Calculated properties

PBEsol+DMFT run on Ni2Fe [P2/m], +5.4% shear deformation between [010] and [001] finished: largest lasting moment of a d shell in the paramagnet = 2.210 μB, largest instantaneous moment of a d shell = 2.568 μB
DFT-r2SCAN run on CuV(PO4)2 [P21/m] finished: isochoric specific heat at 298 K = 0.636 J/(g K)
r2SCAN+rVV10 run on C18H22CoN4O16 [P-1] finished: mean electron mass = 11.00 electron masses
DFT-r2SCAN run on BaCrF6 [R-3m] (remark: doubtful: the run may have ended in a false, metastable or unconverged electronic or spin state) finished: lowest optical phonon at the zone centre (negative if imaginary) = -638.9 cm⁻¹
DFT-r2SCAN run on Pd2Cu5Al [Pbam] finished: absorption of a small sphere in water (400 to 700 nm) = 23 μm²/μm³, absorption of a small sphere in water (700 to 1350 nm) = 3.0 μm²/μm³
DFT-PBEsol run on LiK2BiI6 [R3] finished: bulk modulus = 15 GPa
HSE06+D3 run on PoSe2 [Pbca] finished: calculated least direct gap = 1.40 eV, density = 6.71 g/cm³, energy above competing phases = 155 meV/atom
DFT-r2SCAN run on BaAg3Ga [Imma] finished: wavelength (dip in reflectance) = 700 nm, reflectance (dip in reflectance) = 57 %
r2SCAN+rVV10 run on ScPSe2S2 [P-1] finished: mean electron mass = 1.10 electron masses
DFT-PBEsol run on Hf4NbVC6 [C2/m] finished: energy of formation = -0.82 eV per atom
HSE06 + spin-orbit coupling run on CdAlSbTe [R3m] finished: undoped conductivity over relaxation time (900 K) = 0.00026 ×10¹⁸ per Ω m s
r2SCAN+D4 run on Tm3N2 [P-3m1] finished: shear modulus = 66 GPa, Young's modulus = 167 GPa
DFT-r2SCAN run on TiPd9Sn2 [P4/mmm] finished: permittivity at 633 nm (ε1) = -2.8, permittivity at 633 nm (ε2) = 38
DFT-r2SCAN run on Mg2Ir3Al9 [Cmcm] finished: bulk modulus = 127 GPa
DFT-r2SCAN run on LaCo2B2C [I4/mmm] finished: mean Bader charge (La) = 1.65 e, mean Bader charge (Co) = 0.02 e, mean Bader charge (B) = 0.32 e, mean Bader charge (C) = -2.34 e
rVV10 run on C2H8FN4O4P [Cc], -1.6% [001] uniaxial strain finished: energy relative to the unstrained cell = 0.098 meV/atom, uniaxial stress, positive in tension = -0.305 GPa